DFT results

formula; symmetry; system; functional; result
Ti2VMo5; I4/mmm, No. 139; vanadium-site Ta, site fraction 1/4; DFT-LDA; density of electronic states g(E) within roughly 0.4 eV on either side of the Fermi level 1.026 states/eV per atom
HfPt5Al; P4/mmm; neutral Hf-on-Al antisite, 28-atom cell; HSE06 hybrid DFT; density of electronic states g(E) within roughly 0.4 eV on either side of the Fermi level 0.190 states/eV per atom
SrZn2Ga6; P4/mmm, No. 123; -; r2SCAN meta-GGA; "optical reflectivity R at 450 nm 77 %; optical reflectivity R at 550 nm 76 %; optical reflectivity R at 633 nm 75 %; optical reflectivity R at 650 nm 74 %"
KMnHP3O10; C2/c, No. 15; (110) facet, a half layer of MnH termination above K; r²SCAN+U; local magnetic moment of the topmost Mn atoms 3.92 Bohr magnetons